1. Na₂LiSrBr₅ (space group Cmc2₁, #36): r2SCAN+rVV10 energy above hull (E_hull) 77 meV atom⁻¹, cohesive energy (E_coh) 3.39 eV atom⁻¹, calculated density 3.41 g/cm³